formula & symmetry & case & functional & remark & result \\
\hline
Cu2InGaS4 & I-42m & electrons & HSE06 + spin-orbit coupling & - & S at carrier concentration 1e+18 cm⁻³ and T = 900 K -423 uV/K; S at carrier concentration 1e+19 cm⁻³ and T = 900 K -233 uV/K; S at carrier concentration 1e+20 cm⁻³ and T = 900 K -94 uV/K \\
CaAgSb & Pnma & p-type transport & HSE06 + spin-orbit coupling & - & S at carrier concentration 1e+18 cm⁻³ and T = 900 K 67 uV/K; S at carrier concentration 1e+19 cm⁻³ and T = 900 K 178 uV/K; S at carrier concentration 1e+20 cm⁻³ and T = 900 K 115 uV/K \\
MgV2O6 & C2/c & electrons & HSE06 + spin-orbit coupling & The electrons are so heavy that they may hop rather than move in bands, which the calculation assumes & S at carrier concentration 1e+18 cm⁻³ and T = 900 K -858 uV/K; S at carrier concentration 1e+19 cm⁻³ and T = 900 K -660 uV/K; S at carrier concentration 1e+20 cm⁻³ and T = 900 K -461 uV/K; S at carrier concentration 1e+21 cm⁻³ and T = 900 K -263 uV/K \\
CaTaO₂N (calcium tantalum oxynitride) & Pmc2₁ & p-type transport & r2SCAN + spin-orbit coupling & - & S at carrier concentration 1e+18 cm⁻³ and T = 900 K 742 uV/K; S at carrier concentration 1e+19 cm⁻³ and T = 900 K 543 uV/K; S at carrier concentration 1e+20 cm⁻³ and T = 900 K 345 uV/K; S at carrier concentration 1e+21 cm⁻³ and T = 900 K 147 uV/K \\
RhTaO₄ & I4₁md & p-type transport & HSE06 + spin-orbit coupling & - & S at carrier concentration 1e+18 cm⁻³ and T = 900 K 756 uV/K; S at carrier concentration 1e+19 cm⁻³ and T = 900 K 558 uV/K; S at carrier concentration 1e+20 cm⁻³ and T = 900 K 361 uV/K; S at carrier concentration 1e+21 cm⁻³ and T = 900 K 175 uV/K \\
Ba₂Sr₃CaMg₂Si₄O₁₆ & Pm & n-type carriers & HSE06 + spin-orbit coupling & - & S at carrier concentration 1e+18 cm⁻³ and T = 900 K -529 uV/K; S at carrier concentration 1e+19 cm⁻³ and T = 900 K -333 uV/K; S at carrier concentration 1e+20 cm⁻³ and T = 900 K -156 uV/K \\
B2 LiAg & - & p-type transport & r2SCAN + spin-orbit coupling & The undoped crystal's own electrons and holes change the coefficient by 10 μV/K or more up to 10²⁰ per cm³ at 300 K, up to 10²¹ at 600 K and up to 10²¹ at 900 K, and the second set's often at heavier doping and lower temperature too. Those values, of which some even have their sign reversed, hang on the overlap, and on giving electrons and holes the same relaxation time. r2SCAN can close a real gap. HSE06 gives these bands no gap & S at carrier concentration 1e+18 cm⁻³ and T = 900 K -9 uV/K; S at carrier concentration 1e+19 cm⁻³ and T = 900 K -9 uV/K; S at carrier concentration 1e+20 cm⁻³ and T = 900 K -9 uV/K; S at carrier concentration 1e+21 cm⁻³ and T = 900 K -9 uV/K \\
Ba₂GaHP₄O₁₄ & P-1 & n-type carriers & r2SCAN + spin-orbit coupling & - & S at carrier concentration 1e+18 cm⁻³ and T = 900 K -550 uV/K; S at carrier concentration 1e+19 cm⁻³ and T = 900 K -353 uV/K; S at carrier concentration 1e+20 cm⁻³ and T = 900 K -168 uV/K \\
SmMgIn & P-62m & p-type transport & HSE & - & S at carrier concentration 1e+18 cm⁻³ and T = 900 K -21 uV/K; S at carrier concentration 1e+19 cm⁻³ and T = 900 K -20 uV/K; S at carrier concentration 1e+20 cm⁻³ and T = 900 K -17 uV/K; S at carrier concentration 1e+21 cm⁻³ and T = 900 K 40 uV/K \\
AgZn₂AlS₄ & I-42m & p-type transport & r2SCAN + spin-orbit coupling & - & S at carrier concentration 1e+18 cm⁻³ and T = 900 K 845 uV/K; S at carrier concentration 1e+19 cm⁻³ and T = 900 K 647 uV/K; S at carrier concentration 1e+20 cm⁻³ and T = 900 K 449 uV/K; S at carrier concentration 1e+21 cm⁻³ and T = 900 K 254 uV/K \\
ordered Sr₀.₅Ca₀.₅F₂ & R-3m & p-type transport & r2SCAN + spin-orbit coupling & - & S at carrier concentration 1e+18 cm⁻³ and T = 900 K 886 uV/K; S at carrier concentration 1e+19 cm⁻³ and T = 900 K 688 uV/K; S at carrier concentration 1e+20 cm⁻³ and T = 900 K 490 uV/K; S at carrier concentration 1e+21 cm⁻³ and T = 900 K 292 uV/K \\
SrTiSi2O7 & Cmcm & holes & r2SCAN + spin-orbit coupling & - & S at carrier concentration 1e+18 cm⁻³ and T = 900 K 752 uV/K; S at carrier concentration 1e+19 cm⁻³ and T = 900 K 553 uV/K; S at carrier concentration 1e+20 cm⁻³ and T = 900 K 355 uV/K; S at carrier concentration 1e+21 cm⁻³ and T = 900 K 158 uV/K \\